{"formula": "RuSi4P4", "sg": "P1", "xc": "r2SCAN", "volume of the conventional unit cell (Z = 1) [Å³]": 151.4}
{"formula": "Hf3CoGa3", "sg": "C2/m", "xc": "r2SCAN+rVV10", "unit cell volume [Å³]": 475.1, "number of formula units Z": 4, "volume per atom [Å³]": 16.97}
{"formula": "In2Ag6Mg", "sg": "P42/mnm", "xc": "r2SCAN", "unit cell volume (18 atoms) [Å³]": 331.9}
{"formula": "Pb3TiZr2O9", "sg": "Cmmm", "xc": "r2SCAN", "cell volume [Å³]": 413.2, "number of atoms in the cell": 30}
{"formula": "Ga3Al3Ag2Fe", "sg": "P-62m", "xc": "r2SCAN", "conventional cell volume (Z = 1) [Å³]": 139.6, "volume per atom [Å³]": 15.51}
{"formula": "WTaCsN4", "sg": "P-3", "xc": "r2SCAN+rVV10", "cell volume V [Å³]": 278.2, "number of atoms in the cell": 14}
{"formula": "Ti2SiN", "sg": "R-3m", "xc": "HSE06", "unit cell volume (hexagonal axes, Z = 3) [Å³]": 148.1}
{"formula": "AuPt", "sg": "Pmmn", "xc": "r2SCAN", "conventional cell volume [Å³]": 65.52, "number of atoms in the cell": 4}
{"formula": "Ba2Mg4Te5S", "sg": "C2", "xc": "HSE06", "unit-cell volume [Å³]": 753.0, "number of formula units Z": 2}
{"formula": "V2GdPbO5", "sg": "P4/mmm", "xc": "PBEsol", "remark": "doubtful", "unit-cell volume (Z = 1) [Å³]": 107.3}
{"formula": "Sn2Pd", "sg": "Pnnm", "xc": "PET-MAD-S 1.6 (machine-learned potential)", "conventional cell volume [Å³]": 137.0, "number of atoms in the cell": 6}
{"formula": "PtNiSi", "sg": "F-43m", "xc": "revPBE", "unit cell volume (12 atoms) [Å³]": 179.8}
{"formula": "V3Ti3GeSi2", "sg": "P-6", "xc": "PBEsol", "volume of the conventional unit cell [Å³]": 128.6, "number of formula units Z": 1, "volume per atom [Å³]": 14.29}
{"formula": "InN", "sg": "F-43m", "xc": "PET-OMat-S (machine-learned potential)", "volume of the unit cell [Å³]": 128.9, "number of formula units Z": 4}
{"formula": "Fe6PtCo", "sg": "P4/mmm", "xc": "PBEsol", "unit cell volume [Å³]": 94.16, "number of formula units Z": 1}
{"formula": "HgIBr", "sg": "P212121", "xc": "r2SCAN+rVV10", "cell volume (Z = 4) [Å³]": 425.4}
{"formula": "B2Al2PAs3", "sg": "Cm", "xc": "PET-OMat-S+D3(BJ) (machine-learned potential)", "volume of the unit cell (16 atoms) [Å³]": 280.0}
{"formula": "InAl5P4As2", "sg": "Cm", "xc": "PET-MAD-S 1.6+D3(BJ) (machine-learned potential)", "volume of the conventional unit cell [Å³]": 523.9, "number of atoms in the cell": 24}
{"formula": "Cd2AgCu3Ge2S4Se4", "sg": "C2", "xc": "HSE06", "cell volume (Z = 2) [Å³]": 717.3}
{"formula": "t-NbLaO4", "xc": "MACE-MPA-0 (machine-learned potential)", "unit cell volume [Å³]": 348.6, "number of formula units Z": 4}
{"formula": "Cu4Se", "sg": "P-421c", "xc": "SevenNet-0 (machine-learned potential)", "unit cell volume (Z = 2) [Å³]": 143.5}
{"formula": "Al2OsCo", "sg": "P4/mmm", "xc": "rSCAN", "cell volume [Å³]": 50.18, "number of atoms in the cell": 4}
{"formula": "Nb3Al2Mo4", "sg": "P-3m1", "xc": "r2SCAN-L", "cell volume (Z = 1) [Å³]": 148.0, "volume per atom [Å³]": 16.44}
{"formula": "MoWSi4", "sg": "P4/nmm", "xc": "PBEsol", "cell volume (12 atoms) [Å³]": 159.7}
{"formula": "AlGa7N6Sb2", "sg": "Pm", "xc": "MACE-MPA-0 (machine-learned potential)", "conventional cell volume [Å³]": 250.1, "number of atoms in the cell": 16}
{"formula": "tetragonal zircon VBiO4", "xc": "PBEsol+U", "volume of the conventional unit cell (Z = 4) [Å³]": 347.9, "volume per atom [Å³]": 14.50}
{"formula": "ullmannite-type IrSbSe", "xc": "PET-OMAD-S (machine-learned potential)", "volume of the unit cell [Å³]": 236.5, "number of atoms in the cell": 12}
{"formula": "inverse perovskite AlSc3N", "xc": "MS1", "unit cell volume [Å³]": 87.05, "number of atoms in the cell": 5}
{"formula": "Hf2Al", "sg": "I4/mmm", "xc": "OFR2", "cell volume [Å³]": 118.1, "number of formula units Z": 2, "volume per atom [Å³]": 19.69}
{"formula": "K4Cs", "sg": "C2/m", "xc": "r2SCAN", "unit cell volume [Å³]": 845.7, "number of atoms in the cell": 10}
{"formula": "Pd9MnTa2", "sg": "P4/mmm", "xc": "r2SCAN+rVV10", "unit-cell volume (12 atoms) [Å³]": 179.5}
{"formula": "TaRuO4", "sg": "P2/c", "xc": "PBEsol", "conventional cell volume [Å³]": 131.5, "number of formula units Z": 2, "volume per atom [Å³]": 10.96}